DFT results

[PBEsol] PbPtCd₂Sr (I4mm, #107): volume of the unit cell (10 atoms) = 250.4 Å³
[MACE-MPA-0 (machine-learned potential)] copper(I) aluminate (P3m1, #156): unit-cell volume (4 atoms) = 46.74 Å³
[r²SCAN+U+rVV10] MnCaLiCl₅ (C2/c, #15): unit cell volume = 914.2 Å³, number of atoms in the cell = 32, volume per atom = 28.57 Å³
[r2SCAN] Al₃Ni₂Tm (P6/mmm, #191): conventional cell volume = 276.3 Å³, number of atoms in the cell = 18
[rev-vdW-DF2] AuCs₂H₂ (P3̄m1, #164): cell volume (5 atoms) = 182.6 Å³
[PET-MAD-S 1.6 (machine-learned potential)] Nb₂HfPb₃O₉ (Cmmm, #65): volume of the unit cell = 406.7 Å³, number of formula units Z = 2
[PBEsol] Nb₆Ta₄ZrHfN₁₂ (Cm, #8): unit cell volume = 509.2 Å³, number of formula units Z = 2
[LDA] GaMg₃N (Pm3̄m, #221): volume of the conventional unit cell = 74.46 Å³, number of atoms in the cell = 5, volume per atom = 14.89 Å³
[vdW-DF2] GaAgPdHf (F4̄3m, #216): unit cell volume = 299.1 Å³, number of atoms in the cell = 16
[PBEsol] Al₅Ag (Pmmm, #47): cell volume = 97.69 Å³, number of formula units Z = 1
[PET-OMat-S (machine-learned potential)] Pt4SnGe3Se4 (P1): cell volume V = 235.6 Å³, number of formula units Z = 1
[GFN1-xTB (tight binding)] GeC₃ (P6̄m2, #187): volume of the unit cell (Z = 1) = 55.84 Å³